Computed values

compound, space group, theory, result
Cu3Bi, "Pm-3m, #221", r²SCAN, N(EF) with SOC 0.29 per eV per atom
AgAu3Zn4, "R-3m, #166", r²SCAN, N(EF) with SOC 0.24 per eV per atom
Hf4TiRh5, P4/mmm, r²SCAN, N(EF) with SOC 0.88 per eV per atom; cohesion energy calculated with SO coupling 6.36 eV per atom
Hf3Ni2Zn, P4/mmm, r²SCAN, N(EF) with SOC 0.87 per eV per atom; cohesion energy calculated with SO coupling 5.10 eV per atom
Hf8FeZn2, "C2/m, #12", r²SCAN, N(EF) with SOC 0.59 per eV per atom; cohesion energy calculated with SO coupling 5.13 eV per atom
Ba4Ta3VO12, "Im-3m, #229", r2SCAN+U, N(EF) with SOC 0.15 per eV per atom
Ti2SnC MAX phase, -, r²SCAN, N(EF) with SOC 0.44 per eV per atom
L12 Co3Pt, -, r²SCAN, N(EF) with SOC 0.65 per eV per atom; cohesion energy calculated with SO coupling 4.84 eV per atom
Sc2Ir3Al, Cmmm, r²SCAN, N(EF) with SOC 0.07 per eV per atom; cohesion energy calculated with SO coupling 6.18 eV per atom
ScAuZn, "P-6m2, #187", r²SCAN, N(EF) with SOC 0.46 per eV per atom
Yb4Ru7Sb6, Im-3m, r²SCAN, N(EF) with SOC 1.29 per eV per atom
LaNiRhSb2, P4/nmm, r²SCAN, N(EF) with SOC 0.39 per eV per atom
RuTaO4, "I4_1md, #109", r²SCAN, N(EF) with SOC 0.09 per eV per atom; cohesion energy calculated with SO coupling 6.38 eV per atom
Hf3Nb3Al2, "Pmmm, #47", r²SCAN, N(EF) with SOC 0.96 per eV per atom; cohesion energy calculated with SO coupling 5.76 eV per atom
Sc3SbS, "C2/c, #15", r²SCAN, N(EF) with SOC 0.72 per eV per atom
Sr2Au6AlSi, "R-3m, #166", r²SCAN, N(EF) with SOC 0.32 per eV per atom